{"formula": "LuZrCo4", "sg": "F-43m", "case": "(100) surface, no spin", "xc": "PBEsol", "work function [eV]": 3.92}
{"formula": "Au₂InNi", "case": "(100)-oriented film, about 8 Å thick ({110} on the underlying tetragonal axes), with Sn for the outermost In", "xc": "r2SCAN", "work function [eV]": 4.74}
{"formula": "Cr3Co", "sg": "Cmcm", "case": "(001) surface, 4.0 Å film", "xc": "r2SCAN", "remark": "doubtful", "work function [eV]": 4.62}
{"formula": "Y2ScIrGa3Ge2", "sg": "Amm2", "case": "(011) surface, ending in Sc over Ge", "xc": "r2SCAN", "work function [eV]": 3.63}
{"formula": "(100)-oriented B11 AgTi surface", "case": "outermost layer a half-occupied layer of AgTi, subsurface AgTi", "xc": "r2SCAN", "work function [eV]": 3.58}
{"formula": "(111)-oriented AuCu₄Er surface", "sg": "F4̄3m, No. 216", "case": "outermost layer Au, subsurface Cu", "xc": "r2SCAN", "work function [eV]": 4.58}
{"formula": "(010)-oriented N₂TiZr₂ surface", "sg": "C2/m, No. 12", "xc": "r2SCAN", "work function [eV]": 3.37}
{"formula": "(010)-oriented Al₅BaNiPt surface", "sg": "Imm2, No. 44", "case": "14.4 Å film", "xc": "HSE06", "work function [eV]": 3.37}
{"formula": "(201̄)-oriented CMn₂Si₂Y₂ surface", "sg": "C2/m, No. 12", "case": "outermost layer C, subsurface Y", "xc": "r2SCAN", "work function [eV]": 3.38}
{"formula": "(010)-oriented CoPt₅ surface", "sg": "Cmmm, No. 65", "case": "11.6 Å film", "xc": "PBEsol", "work function [eV]": 5.61}
{"formula": "(100)-oriented Ca₂Cu₂Ga surface", "sg": "Immm, No. 71", "xc": "r2SCAN", "work function [eV]": 2.13}
{"formula": "Mo2IrCo", "sg": "P4/mmm", "case": "(110) surface, 5.7 Å film", "xc": "HSE06", "work function [eV]": 4.46}